First-principles data

r2SCAN meta-GGA run on monoclinic WCuBa2O6 (space group C2/m) finished: total spin moment = 0.00 μB/formula unit